Simulation summary

We ran PET-OMat-S (machine-learned potential) on Mg2PtPd [P4/mmm] and found that its lowest optical phonon at the zone centre (negative if imaginary) is 89.70 cm⁻¹.
When ZnIn2GeO6 [R3, #146] is calculated with r2SCAN, the lowest optical phonon at the zone centre (negative if imaginary) is 108.2 cm⁻¹, the mean electronic relative permittivity is 4.299, the long-wavelength refractive index (mean over directions) is 2.074 and the birefringence (extraordinary less ordinary index) is -0.054.
When CaMnCr4Se8 [F-43m] (+1% uniaxial strain along [111]) is calculated with HSE06, the lowest optical phonon at the zone centre (negative if imaginary) is 83.14 cm⁻¹.
We ran PBEsol on Pd2AuCu3 [P4/mmm, #123] and found that its lowest optical phonon at the zone centre (negative if imaginary) is 91.98 cm⁻¹.
When ScAlN2 [C2/m, #12] is calculated with HSE06, the lowest optical phonon at the zone centre (negative if imaginary) is 208.8 cm⁻¹.
When Ti3Cu3SiGe2 [P-62m, #189] is calculated with PBEsol, the lowest optical phonon at the zone centre (negative if imaginary) is 132.7 cm⁻¹, the resistivity from phonons at 300 K (in the basal plane) is 241.7 μΩ cm, the resistivity from phonons at 300 K (along c) is 47.10 μΩ cm, the electron-phonon coupling constant λ is 0.444 and the electrons' mean free path at 300 K is 2.140 nm.
When KAuO [I4/mmm, #139] is calculated with MACE-MPA-0 (machine-learned potential), the lowest optical phonon at the zone centre (negative if imaginary) is 38.50 cm⁻¹.
When Hg3CdSeTe3 [Pmm2, #25] is calculated with SOGGA, the lowest optical phonon at the zone centre (negative if imaginary) is 18.21 cm⁻¹.